Meep, on r²SCAN+rVV10 with the gap of HSE06 run on orthorhombic ordered Mg0.5Cd0.5Se [Pna21] finished: flat-lens zone efficiency at λ = 633 nm = 49.4 %